Simulation summary

Sc₃Pd₂Ga₇ (Cmmm, No. 65) by r²SCAN → Drude plasma frequency 4.25 eV, rms electron group velocity at E_F 5.44 ×10⁵ m/s, ρ·λ 16.1 ×10⁻¹⁶ Ω m², lowest Drude plasma frequency 2.58 eV, maximum plasma frequency 5.04 eV, ρ × λ (best axis) 12.3 ×10⁻¹⁶ Ω m²
BiCuTeO₆ (P2/c, No. 13) by r²SCAN → effective hole mass parallel to b 4.4 mₑ, effective mass of holes at 18° to the a-axis 4.8 mₑ, hole effective mass at 18 degrees from the direction perpendicular to the ab plane 8.8 mₑ
K4YNp3O12 (Im-3m) by r²SCAN → electron density-of-states effective mass 4.7 mₑ, effective DOS N_c (T = 300 K) 2.6e+20 cm^-3, splitting between the lowest CB and the next like-spin CB 0.00 eV, hole eff. mass 7.9 mₑ, hole DOS mass m_dh 5.7 mₑ, VB effective density of states at 300 K 3.4e+20 cm^-3
AgCdAlTe₃ (Cm, No. 8) by r2SCAN+rVV10 → linear strain along a (%) per 1% increase in volume 0.31, Δb/b (%) per 1% ΔV/V 0.37, percent change in lattice parameter c per 1% change in volume 0.30